{"compound": "SrPd2InSi (strontium palladium indium silicide)", "space_group": "P4/nmm, No. 129", "method": "r2SCAN", "quadrupole coupling size (In) [MHz]": 112, "highest NQR line (In) [MHz]": 18.7, "field gradient Vzz (Si) [×10²¹ V/m²]": -1.32, "field gradient's asymmetry (Si)": 0.00}
{"compound": "C20H24Mo2N2O8", "space_group": "P-1, No. 2", "method": "r²SCAN+rVV10", "quadrupole coupling size (Mo) [MHz]": 3.34, "highest NQR line (Mo) [MHz]": 0.981}